Simulation summary

Q: What does r²SCAN give for CrRu2Ir5 (Fmm2)?
A: The unit-cell volume (32 atoms) is 442.9 Å³.